Calculated properties

| Formula | Symmetry | Theory | Formation energy [eV per atom] |
|---|---|---|---|
| NbTaCr | Imma | MACE-MPA-0 (machine-learned potential) | 0.1 |